Simulation summary

## 15R-ZnS [R3m]
HSE06 results
theoretical band gap: 3.34 eV
observed: ZnS (β, F-43m): band gap = 3.6 eV (0 K)

## GeO2, slab model of the (001) surface, slab thickness of about 10 Å
HSE06 results
theoretical band gap: 4.39 eV

## ZnB4S7 [C2, monoclinic]
DD-RSH-CAM with spin-orbit coupling results
theoretical band gap: 3.67 eV

## BaGeF6 [Fm-3m], on the lattice of BaSnF6
HSE06 results
theoretical band gap: 8.16 eV

## KLi3PbO4 [P-1, triclinic]
HSE06 results
theoretical band gap: 3.00 eV

## GaSe2 [P-1, triclinic]
HSE06 results
theoretical band gap: 1.51 eV

## Sc2Si4O11 [P-1, triclinic], +1.6% [100] uniaxial strain
r2SCAN+D3(BJ) results
theoretical band gap: 4.76 eV

## Na3P [P63cm]
r²SCAN results
theoretical band gap: 0.96 eV